At the DFT-r2SCAN level, VMnFeSi (F-43m, No. 216) shows a reflectance (450 nm) of 65 %, a reflectance (550 nm) of 65 %, a reflectance (633 nm) of 62 % and a reflectance (650 nm) of 62 %.

According to HSE06+SOC, electrons as charge carriers in SrSnSiO5 (C2/c, No. 15) has a Seebeck coefficient at 900 K (doping 1e+18 per cm³) of -528 μV/K, a Seebeck coefficient at 900 K (doping 1e+19 per cm³) of -331 μV/K and a Seebeck coefficient at 900 K (doping 1e+20 per cm³) of -151 μV/K.

According to DFT-r2SCAN, Yb2PdAuSb2 (P-4m2, No. 115) has a lowest optical phonon at the zone centre (negative if imaginary) of 60.84 cm⁻¹.

At the PET-OMat-S (machine-learned potential) level, TiNbGaAl (Pmmm, No. 47) ((100) in-plane biaxial strain of +2%, no out-of-plane cell relaxation) shows an energy relative to the unstrained cell of 11.06 meV/atom and a mean in-plane stress, positive in tension of 5.069 GPa.

At the DFT-r2SCAN level, LaAuIn6 (P4/mmm, No. 123) (remark: metallic, and in good metals electrons carry most of the heat) shows a bulk over shear modulus of 4.59, a longitudinal sound speed of 3.12 km/s, a transverse sound speed of 1.28 km/s, a mean sound speed of 1.45 km/s, a Debye temperature of 145 K and a minimum lattice thermal conductivity of 0.36 W/(m K).

According to r²SCAN with the coupling to phonons, Ba2RhCu (P63/mmc) has a Sommerfeld coefficient γ in r2SCAN, with any correction for spin-orbit coupling of 3.28 mJ/(mol K²).

According to DFT-PBEsol, Ag2GaBSSe3 (P1, No. 1) (-1% equibiaxial strain in (001)) has a volume of 20.3 Å³ per atom.

At the r²SCAN+rVV10 level, MgCdSe4 (P21/c) shows a shear modulus of 29 GPa and a Young's modulus of 75 GPa.